According to anisotropic Eliashberg theory in r2SCAN, Zr$_{4}$NiP (zirconium nickel phosphide) (No. 124) has a T$_{c}$ (anisotropic Eliashberg, r2SCAN, any SOC correction included) of 2.4 K.
According to anisotropic Eliashberg theory in r2SCAN, the Zr-Ti-Ni compound ZrTi$_{2}$Ni (No. 63) has a T$_{c}$ (anisotropic Eliashberg, r2SCAN, any SOC correction included) of 0.0 K.
According to anisotropic Eliashberg theory in r2SCAN, the Zr-In compound Zr$_{4}$In$_{5}$ (No. 139) has a T$_{c}$ (anisotropic Eliashberg, r2SCAN, any SOC correction included) of 7.8 K.